Simulation summary

orthorhombic ZnSnN2 (Pna21) was studied in HSE06, with r²SCAN's spin-orbit correction, where its calculated bandgap of the PV cell absorber equals 1.36 eV.